Calculated properties

1. GaAu3La4 (space group Pmm2, #25): r²SCAN+SOC conventional cell volume (8 atoms) 221.8 Å³
2. FeFr2F6 (space group I4/mmm, #139): r²SCAN+U conventional cell volume 385.4 Å³, number of formula units Z 2
3. AlAsSiS (space group P3m1, #156): HSE06+D3(BJ) conventional cell volume 85.46 Å³, number of formula units Z 1, volume per atom 21.36 Å³
4. Ru6Nb5Ta (space group Immm, #71): DFT-r2SCAN conventional cell volume (24 atoms) 378.5 Å³
5. Co3Sc2Si4 (space group Cmce, #64): DFT-r2SCAN conventional cell volume 474.5 Å³, number of atoms in the cell 36
6. Pb2SnMg3As3Sb3 (space group Cm, #8): DFT-PBEsol conventional cell volume 750.2 Å³, number of formula units Z 2
7. Al7Cu6Pt (space group P2/m, #10): MS-B86bl conventional cell volume (Z = 1) 186.4 Å³, volume per atom 13.32 Å³
8. PbSeS (space group Ima2): PET-MAD-S 1.6 (machine-learned potential) conventional cell volume (12 atoms) 308.1 Å³
9. Ga2Te5 (space group Cmc21, #36): rev-vdW-DF2 conventional cell volume (Z = 4) 897.6 Å³
10. rock-salt ZrN (space group Fm-3m): DFT (LDA) conventional cell volume 92.46 Å³, number of atoms in the cell 8
11. Cu2SiSe3 (space group Imm2, #44): DFT-PBEsol conventional cell volume 243.7 Å³, number of atoms in the cell 12, volume per atom 20.31 Å³
12. Na2H2SSe (space group Pm, #6): DFT-r2SCAN conventional cell volume 109.3 Å³, number of formula units Z 1, volume per atom 18.21 Å³